First-principles data

Calculations on Cl9 Cs3 Na2 U1 in P-3m1, #164 with r2SCAN+U yield an on-site magnetic moment m_U of 1.88 μ_B.

With r²SCAN, we obtain for Ba$_3$Sr$_2$InAl$_5$ in No. 187 an on-site magnetic moment m_In of 0.18 μ_B.

With r²SCAN, we obtain for MnFeIrGa in No. 216 an on-site magnetic moment m_Mn of 3.60 μ_B, an on-site magnetic moment m_Fe of 2.98 μ_B, an on-site magnetic moment m_Ir of 0.51 μ_B and an on-site magnetic moment m_Ga of -0.05 μ_B.

Calculations on RbEuBr3 in I4/mcm with r2SCAN+rVV10 yield an on-site magnetic moment m_Eu of 6.88 μ_B.

With r²SCAN, we obtain for Cs$_2$NaGdF$_6$ in No. 225 an on-site magnetic moment m_Gd of 6.83 μ_B.

With r2SCAN+U, we obtain for ZnCoFe$_4$O$_8$ in No. 216 an on-site magnetic moment m_Zn of 0.03 μ_B, an on-site magnetic moment m_Co of -2.44 μ_B and an on-site magnetic moment m_Fe of 4.01 μ_B.

Calculations on Mn$_3$CoPd$_{12}$ in No. 123 with r²SCAN yield an on-site magnetic moment m_Co of 2.35 μ_B.

With r2SCAN+U+rVV10, we obtain for Cs$_3$Tl$_3$CrBr$_8$ in No. 12 an on-site magnetic moment m_Cr of 3.62 μ_B.

With r²SCAN, we obtain for Cr$_3$GaC$_2$ in No. 194 an on-site magnetic moment m_Ga of -0.08 μ_B and an on-site magnetic moment m_C of -0.07 μ_B.

Calculations on SrFe$_2$Rh$_3$ in No. 191 with r²SCAN yield an on-site magnetic moment m_Sr of -0.08 μ_B, an on-site magnetic moment m_Fe of 3.28 μ_B and an on-site magnetic moment m_Rh of 0.60 μ_B.

With r²SCAN, we obtain for Eu2Mg(BO3)2 in C2/m an on-site magnetic moment m_Eu of 6.78 μ_B.

With r²SCAN, we obtain for YHf$_2$Ni$_9$ in No. 166 an on-site magnetic moment m_Hf of -0.03 μ_B.